## Zr<sub>4</sub>GaAlC<sub>2</sub> (space group P-6m2, no. 187)
PBE results
unit cell volume: 138.2 Å³
number of formula units Z: 1

## Ta<sub>3</sub>Ti<sub>2</sub>Ru<sub>7</sub> (space group P-3m1, no. 164)
r²SCAN results
unit cell volume: 187.7 Å³
number of atoms in the cell: 12

## cadmium nitride (space group R-3c, no. 167)
vdW-DF-cx results
unit cell volume (hexagonal axes): 469.4 Å³
number of atoms in the cell: 30

## Sb<sub>2</sub>Se<sub>2</sub>Te (space group R3m, no. 160)
HSE06+D3 results
unit cell volume (hexagonal axes, Z = 3): 428.0 Å³

## Ni2Pt6GeSi3 (space group Pm)
PET-OMat-S (machine-learned potential) results
unit cell volume: 175.3 Å³
number of formula units Z: 1

## PoSe2 (space group C2/m)
r2SCAN+D3(BJ) results
unit cell volume: 175.8 Å³
number of atoms in the cell: 6

## GdTi<sub>3</sub>Te<sub>6</sub> (space group R-3, no. 148)
r²SCAN results
unit cell volume (hexagonal axes, 30 atoms): 875.7 Å³
volume per atom: 29.19 Å³

## Pt<sub>5</sub>Pd<sub>3</sub> (space group R-3m, no. 166)
PBEsol results
unit cell volume (hexagonal axes): 355.0 Å³
number of formula units Z: 3
volume per atom: 14.79 Å³

## MoTaNbAlC<sub>3</sub> (space group Pm, no. 6)
PET-MAD-S 1.6 (machine-learned potential) results
unit cell volume: 161.8 Å³
number of formula units Z: 2

## SrCu<sub>2</sub>As<sub>2</sub> (space group I4/mmm, no. 139)
r²SCAN results
unit cell volume: 190.1 Å³
number of atoms in the cell: 10

## KCu<sub>2</sub>S<sub>2</sub> (space group C2/m, no. 12)
PBE results
unit cell volume (Z = 4): 400.2 Å³

## KN3 (space group R-3m)
LDA results
unit cell volume (hexagonal axes): 219.8 Å³
number of formula units Z: 3
volume per atom: 18.32 Å³

## FeB-type YNi (space group Pnma, no. 62)
PBE results
unit cell volume: 162.3 Å³
number of atoms in the cell: 8

## MgHf3N (space group Pm-3m)
r²SCAN results
unit cell volume: 87.67 Å³
number of atoms in the cell: 5
volume per atom: 17.53 Å³

## ZrSe2 (space group P-3m1)
PBE+D3(BJ) results
unit cell volume (3 atoms): 72.94 Å³

## B<sub>5</sub>PAs<sub>2</sub>Sb<sub>2</sub> (space group I-4m2, no. 119)
r²SCAN results
unit cell volume (20 atoms): 298.9 Å³
volume per atom: 14.94 Å³